DFT results

Formula & Symmetry & Theory & Remark & Result \\
\hline
rhombohedral ordered Ga$_{0.5}$In$_{0.5}$N & R$\bar{3}$m & DFT-PBEsol & - & unit cell volume (hexagonal axes, 24 atoms) 263.7 Å³ \\
tetragonal strontium diazenide (SrN$_2$) & I4/mmm & PET-OMAD-S (machine-learned potential) & - & unit cell volume 88.33 Å³; number of atoms in the cell 6 \\
tetragonal ZrBiLu$_2$O$_4$ & P4/mmm & r2SCANh & - & unit-cell volume 125.6 Å³; number of formula units Z 1 \\
monoclinic Al$_7$Co$_2$Nb$_2$Ta & Cm & DFT-PBEsol & - & unit-cell volume 354.9 Å³; number of formula units Z 2 \\
monoclinic SnInAu$_6$Sc$_8$ & C2/m & PET-OMAD-S (machine-learned potential) & - & unit cell volume 625.9 Å³; number of atoms in the cell 32 \\
orthorhombic Ga$_3$In$_2$As$_5$ & Imm2 & DFT (r2SCAN) & - & unit cell volume 498.6 Å³; number of formula units Z 2 \\
V4Al23 & P63/mmc & r2SCAN+rVV10 & - & conventional cell volume 847.9 Å³; number of formula units Z 2 \\
monoclinic CrCaGeO$_5$ & C2/c & PBE+U & - & volume of the unit cell 389.1 Å³; number of atoms in the cell 32 \\
C10F8 & P21/c & PET-OMat-S+D3(BJ) (machine-learned potential) & - & unit cell volume (Z = 2) 470.6 Å³ \\
body-centered orthorhombic beryllium hydride & - & DFT (r2SCAN) & - & unit cell volume 280.4 Å³; number of formula units Z 12 \\
tetragonal Hf$_2$CaSrN$_4$ & P4mm & hybrid DFT (HSE06) & - & volume of the unit cell 129.6 Å³; number of formula units Z 1; volume per atom 16.20 Å³ \\
Ba3SnTe5 & I4/mcm & r2SCAN+rVV10 & - & unit cell volume 1372 Å³; number of atoms in the cell 36 \\
pyrochlore Lu2Ti2O7 & Fd-3m & DFT (r2SCAN) & - & unit cell volume 999.7 Å³; number of atoms in the cell 88; volume per atom 11.36 Å³ \\
WMnFeAl & F-43m & r2SCAN+rVV10 & - & unit cell volume (Z = 4) 195.6 Å³; volume per atom 12.22 Å³ \\
rhombohedral ScGaCaN$_2$ & R3m & PET-MAD-S 1.6 (machine-learned potential) & - & unit cell volume (hexagonal axes, Z = 3) 210.8 Å³ \\
Pd6InSn7 & Cm & DFT-PBEsol & - & volume of the conventional unit cell (28 atoms) 579.2 Å³; volume per atom 20.68 Å³ \\
monoclinic CdAgTlS$_2$ & P2/c & DFT (r2SCAN) & - & conventional cell volume (10 atoms) 261.6 Å³ \\
tetragonal In$_4$PH$_4$I$_5$ & P$\bar{4}$ & r2SCAN+rVV10 & - & unit cell volume (Z = 1) 392.3 Å³ \\
orthorhombic Ru$_3$Mn$_5$ & Cmmm & DFT (r2SCAN) & - & volume of the conventional unit cell (16 atoms) 216.3 Å³ \\
In7BP6As2 & Pm & MACE-MPA-0+D3(BJ) (machine-learned potential) & - & cell volume (16 atoms) 392.4 Å³; volume per atom 24.52 Å³ \\
rhombohedral MoLi$_3$O$_3$Br$_3$ & R3 & PET-OMAD-S (machine-learned potential) & - & unit cell volume (hexagonal axes) 510.4 Å³; number of atoms in the cell 30 \\
cubic cesium tin trichloride & - & rVV10 & - & volume of the unit cell (Z = 1) 173.4 Å³ \\
orthorhombic Ir$_2$PaBa & Pmmn & DFT (r2SCAN) & - & unit cell volume (Z = 2) 206.1 Å³ \\
tetragonal Pt$_5$Cr$_3$ & P4/mmm & DFT-PBEsol & doubtful: it relaxed to a cell whose proportions differ from the given one's by over 8% & unit cell volume (8 atoms) 108.8 Å³; volume per atom 13.60 Å³ \\